compound	space group	theory	remark	fraction of the bulk semilocal band gap retained at the surface [%]
Pb<sub>2</sub>GeTeSe<sub>2</sub>	P3m1, no. 156	derived from a search for surface states (r2SCAN+rVV10)	may differ on a face or cut of like energy	98